Computed values

monoclinic Cu3SnSe3S (Cm) / r2SCAN meta-GGA / formation energy relative to the convex hull 2 meV/atom / cohesive energy per atom 3.55 eV atom⁻¹ / density of states at the Fermi level 0.48 per eV per atom / bare Sommerfeld coefficient 9.04 mJ/(mol K²) / crystallographic density D_x 5.58 g/cm³ / ΔE_f with SOC -0.363 eV atom⁻¹